Computed values

We ran r2SCAN+rVV10 with HSE06 band edges on a S vacancy in tetradymite (Bi2Te2S) (optimal growth conditions for forming the defect) (remark: further charges may be stable) and found that its formation energy ΔE_f with the Fermi level at the center of the bandgap is 0.88 eV. We ran r2SCAN meta-GGA on orthorhombic Mg-Zr-Sn compound Mg14ZrSn (space group Amm2) and found that its ħω_p is 3.96 eV, its √⟨v_F²⟩ is 5.54 ×10⁵ m/s, its ρ_0 × λ is 18.8 ×10⁻¹⁶ Ω m², its smallest intraband plasma frequency is 3.33 eV, its largest intraband plasma frequency is 4.31 eV and its ρλ product along the best axis is 16.4 ×10⁻¹⁶ Ω m². When hexagonal ordered K2Mg0.5Cd0.5Sn (space group P-6m2) is calculated with r2SCAN meta-GGA, the Cd 4d projected DOS at the Fermi level (states/eV per Cd atom) is 0.001, the Sn 5s projected DOS at the Fermi level (states/eV per Sn atom) is 0.00 and the Sn 5p projected DOS at the Fermi level (states/eV per Sn atom) is 0.042. We ran r2SCAN meta-GGA on tetragonal Fe-Rh-Ga compound FeRh4Ga3 (space group P4/mmm) and found that its ħω_p is 2.37 eV, its √⟨v_F²⟩ is 3.22 ×10⁵ m/s, its ρ_0 × λ is 32.5 ×10⁻¹⁶ Ω m², its smallest intraband plasma frequency is 1.95 eV, its largest intraband plasma frequency is 2.56 eV and its ρλ product along the best axis is 28.3 ×10⁻¹⁶ Ω m².